Computed values

CHGNet 0.3.0 (machine-learned potential) predicts that CuNi2O4 [Fd-3m, #227] has a unit cell volume of 557.8 Å³, a number of formula units Z of 8 and a volume per atom of 9.961 Å³.

r²SCAN gives A15 Mo3Ge a unit cell volume (8 atoms) of 120.5 Å³.

LDA gives Ca3N2 [P-3m1, #164] a unit cell volume of 81.05 Å³ and a number of formula units Z of 1.

r²SCAN gives V2RhGe [P2_1/m, #11] a unit cell volume (8 atoms) of 109.5 Å³.

PBE gives Hf4InAlC2 [P-6m2] a unit cell volume of 138.5 Å³, a number of atoms in the cell of 8 and a volume per atom of 17.31 Å³.

r²SCAN predicts that ordered Sn0.25Ge0.5Si0.25S2 [P-4, #81] has a unit cell volume of 298.3 Å³ and a number of atoms in the cell of 12.

r2SCAN+rVV10 predicts that SnI2 [Pnma, #62] has a unit cell volume of 477.2 Å³ and a number of formula units Z of 4.

r²SCAN gives Lu3TiSn2N2 [P3m1, #156] a unit cell volume of 141.7 Å³, a number of formula units Z of 1 and a volume per atom of 17.71 Å³.